First-principles data

SrPdAu4 (#216) / WC / volume of the unit cell (Z = 4): 474.4 Å³ / volume per atom: 19.76 Å³
Cu3Be (#123) / r2SCAN / unit cell volume (Z = 1): 41.88 Å³
AlVO3 (#2) / r2SCAN+U / cell volume V: 103.7 Å³ / number of formula units Z: 2
V3Mo2Ru (#65) / r2SCAN / cell volume V: 335.3 Å³ / number of atoms in the cell: 24
CsInCl2F2 (#123) / r2SCAN / unit cell volume (Z = 1): 153.1 Å³ / volume per atom: 25.51 Å³
La3AuN3 (#123) / r2SCAN+SOC / unit cell volume (Z = 1): 129.0 Å³
Ge2Si3 (#44) / MACE-MPA-0 (machine-learned potential) / conventional cell volume: 429.1 Å³ / number of formula units Z: 4
SbB2As3 (P-6m2) / LDA / cell volume: 250.3 Å³ / number of atoms in the cell: 12 / volume per atom: 20.86 Å³
NaCu5S3 (P6322) / r2SCAN / cell volume V: 291.2 Å³ / number of formula units Z: 2 / volume per atom: 16.18 Å³
VZnAl2 (P4/mmm) / r2SCAN / unit cell volume (4 atoms): 57.72 Å³
AsSeF (#31) / r2SCAN+rVV10 / unit cell volume (Z = 6): 416.0 Å³ / volume per atom: 23.11 Å³
Fe3CoSn8 (#89) / BEEF-vdW / unit-cell volume: 233.7 Å³ / number of formula units Z: 1 / volume per atom: 19.47 Å³
Ti2CoGa8 (#123) / r2SCAN / cell volume V: 165.9 Å³ / number of atoms in the cell: 11
tetragonal WSi2 / PBEsol / unit-cell volume (Z = 2): 80.08 Å³
Li3N (Pm-3m) / r2SCAN / unit cell volume (Z = 1): 57.60 Å³
Li2CdSiTe2Se2 (#5) / LDA / volume of the conventional unit cell (Z = 2): 408.8 Å³ / volume per atom: 25.55 Å³
Mg2HgSe3 (C2/m) / PET-MAD-S 1.6 (machine-learned potential) / unit cell volume: 525.0 Å³ / number of atoms in the cell: 24 / volume per atom: 21.88 Å³
rock-salt CdO / PET-OMat-S (machine-learned potential) / conventional cell volume: 109.5 Å³ / number of formula units Z: 4
Ga2TeS4 (#12) / HSE06+D3 / unit cell volume (14 atoms): 343.6 Å³
GaAl2P3 (#115) / r2SCANh / volume of the unit cell: 244.8 Å³ / number of atoms in the cell: 12
(SBr2Cl)(SO3Br) (#2) / r2SCAN+D4 / unit cell volume (Z = 2): 465.7 Å³
Cu2B2SeS3 (#5) / r2SCAN / unit-cell volume: 235.5 Å³ / number of formula units Z: 2
La4SnTe3 (#65) / r2SCAN / cell volume V: 558.4 Å³ / number of atoms in the cell: 16 / volume per atom: 34.90 Å³
V2Te2I (#156) / r2SCAN+rVV10 / volume of the conventional unit cell (Z = 1): 138.6 Å³ / volume per atom: 27.71 Å³
TiMnFe4 (#216) / vdW-DF2 (remark: doubtful) / conventional cell volume (Z = 4): 316.2 Å³
Pd4Al3 (#148) / r2SCAN / volume of the conventional unit cell (hexagonal axes, Z = 6): 601.0 Å³ / volume per atom: 14.31 Å³
Tc5Si3 (#123) / r2SCAN / unit-cell volume: 104.6 Å³ / number of atoms in the cell: 8
AgGaP2Se5S (#1) / rVV10 / volume of the conventional unit cell: 241.3 Å³ / number of atoms in the cell: 10
InN (F-43m) / LDA / unit cell volume (8 atoms): 122.3 Å³
CaAg2NiF6 (Pmmn) / r2SCAN+U / unit-cell volume (20 atoms): 291.4 Å³ / volume per atom: 14.57 Å³
Ga3Al2PSb2As2 (Cm) / PET-OMat-S (machine-learned potential) / cell volume V: 509.2 Å³ / number of atoms in the cell: 20 / volume per atom: 25.46 Å³
zinc-blende BSb / WC / unit-cell volume (8 atoms): 142.8 Å³